Formula & Space group & Theory & Energy above the convex hull [meV per atom] & Cohesive energy of the solid [eV per atom] & Density [g/cm^3] & Formation energy with SOC [eV per atom] \\
\hline
USc$_{3}$K$_{4}$Te$_{8}$ & R-3m & r2SCAN+rVV10 & 13 & 4.06 & 4.84 & -1.399 \\